Simulation summary

When FeCo$_{3}$Ge [Cmcm] is calculated with DFT (r2SCAN), the energy above hull is 37 meV/atom, the cohesive energy is 4.67 eV/atom, the states at Fermi level is 0.52 per eV per atom, the unenhanced Sommerfeld coefficient is 6.10 mJ/(mol K²) and the density is 8.85 g/cm³.
We ran DFT (r2SCAN) on TiNbMnRu [P4mm] and found that its energy above hull is 70 meV/atom, its cohesive energy is 5.52 eV/atom, its states at Fermi level is 0.25 per eV per atom, its unenhanced Sommerfeld coefficient is 2.36 mJ/(mol K²) and its density is 8.58 g/cm³.
We ran DFT (r2SCAN) on columbite-type magnesium niobate (MgNb2O6) and found that its isochoric heat capacity (50 K) is 15.3 J/(mol K), its isochoric heat capacity (100 K) is 57.6 J/(mol K), its isochoric heat capacity (200 K) is 127.8 J/(mol K), its isochoric heat capacity (298 K) is 165.6 J/(mol K), its isochoric heat capacity (600 K) is 205.2 J/(mol K) and its isochoric heat capacity (1000 K) is 216.9 J/(mol K).
We ran DFT (LDA) on germanium (Ge) [P4$_{2}$/mnm] and found that its lowest optical phonon at the zone centre (negative if imaginary) is 48.44 cm⁻¹, its mean linear thermal expansion coefficient at 300 K is 5.683 10⁻⁶/K, its mean Grüneisen parameter at 300 K is 0.674, its heat capacity at constant pressure at 300 K is 23.20 J/(mol K) and its entropy at 298.15 K is 32.64 J/(mol K). In experiments on Ge (Fd-3m), the linear thermal expansion coefficient is 5.8 10⁻⁶/K (300 K), the Grüneisen parameter is 0.72 (298 K), the heat capacity is 23.4 J/(mol K) (293 K, listed as c_v) and the standard entropy is 31.19 J/(mol K) (298 K).
We ran PET-OMAD-S (machine-learned potential) on TaPd [P4/mmm] and found that its lowest optical phonon at the zone centre (negative if imaginary) is 123.8 cm⁻¹, its mean linear thermal expansion coefficient at 300 K is 11.08 10⁻⁶/K, its thermal expansion coefficient across the c axis at 300 K is 12.86 10⁻⁶/K, its thermal expansion coefficient along the c axis at 300 K is 7.503 10⁻⁶/K, its mean Grüneisen parameter at 300 K is 2.541 and its heat capacity at constant pressure at 300 K is 49.28 J/(mol K).
When HfNb$_{2}$Au [P4mm] is calculated with DFT (r2SCAN), the energy above hull is 95 meV/atom, the cohesive energy is 5.86 eV/atom, the states at Fermi level is 0.83 per eV per atom, the unenhanced Sommerfeld coefficient is 7.80 mJ/(mol K²), the density is 12.49 g/cm³ and the formation energy with spin-orbit coupling is -0.216 eV/atom.
We ran DFT (r2SCAN) on Hf$_{2}$Cr$_{4}$Al$_{3}$C$_{3}$ [C2/c] and found that its energy above hull is 45 meV/atom, its cohesive energy is 5.46 eV/atom, its states at Fermi level is 0.43 per eV per atom, its unenhanced Sommerfeld coefficient is 12.2 mJ/(mol K²), its density is 7.53 g/cm³ and its formation energy with spin-orbit coupling is -0.438 eV/atom.
We ran DFT (r2SCAN) on Y$_{6}$PdAu$_{5}$ [Cmmm] and found that its energy above hull is 43 meV/atom, its cohesive energy is 4.74 eV/atom, its states at Fermi level is 0.53 per eV per atom, its unenhanced Sommerfeld coefficient is 15.0 mJ/(mol K²), its density is 9.87 g/cm³ and its formation energy with spin-orbit coupling is -0.934 eV/atom.
When Ca2LaNi [P4mm] is calculated with PBEsol+DMFT, the electronic heat capacity coefficient γ is 8.964 mJ/(mol K²).
When Zr$_{5}$MnBi$_{3}$ [P$\bar{6}$2m] is calculated with DFT (r2SCAN), the energy above hull is 49 meV/atom, the cohesive energy is 4.66 eV/atom, the states at Fermi level is 0.54 per eV per atom, the unenhanced Sommerfeld coefficient is 11.43 mJ/(mol K²), the density is 9.41 g/cm³ and the formation energy with spin-orbit coupling is -0.339 eV/atom.
We ran DFT (r2SCAN) on Ba$_{2}$Ag$_{4}$GaSn$_{3}$ [P$\bar{4}$m2] and found that its energy above hull is 46 meV/atom, its cohesive energy is 3.19 eV/atom, its states at Fermi level is 0.47 per eV per atom, its unenhanced Sommerfeld coefficient is 11.1 mJ/(mol K²), its density is 7.21 g/cm³ and its formation energy with spin-orbit coupling is -0.378 eV/atom.
We ran DFT (r2SCAN) on AgPdNpO$_{6}$ [C2/c] and found that its energy above hull is 69 meV/atom, its cohesive energy is 4.61 eV/atom, its states at Fermi level is 0.23 per eV per atom, its unenhanced Sommerfeld coefficient is 4.86 mJ/(mol K²), its density is 7.72 g/cm³ and its formation energy with spin-orbit coupling is -1.496 eV/atom.
When HfZrTiN$_{3}$ [P3m1] is calculated with PBEsol+DMFT, the electronic heat capacity coefficient γ is 5.628 mJ/(mol K²).
When Ca$_{3}$YTe$_{4}$ [Cmmm] is calculated with r2SCAN+rVV10, the energy above hull is 21 meV/atom, the cohesive energy is 4.44 eV/atom, the states at Fermi level is 0.28 per eV per atom, the unenhanced Sommerfeld coefficient is 5.28 mJ/(mol K²), the density is 4.84 g/cm³ and the formation energy with spin-orbit coupling is -1.809 eV/atom.
We ran r2SCAN+rVV10 on YAg$_{3}$Te$_{3}$ [R$\bar{3}$] and found that its vibrational entropy (50 K) is 74.9 J/(mol K), its vibrational entropy (100 K) is 163.1 J/(mol K), its vibrational entropy (200 K) is 273.7 J/(mol K), its vibrational entropy (298 K) is 340.9 J/(mol K), its vibrational entropy (600 K) is 462.0 J/(mol K) and its vibrational entropy (1000 K) is 550.9 J/(mol K).
We ran PBEsol+DMFT on V$_{2}$W [C2/m] and found that its electronic heat capacity coefficient γ is 9.753 mJ/(mol K²).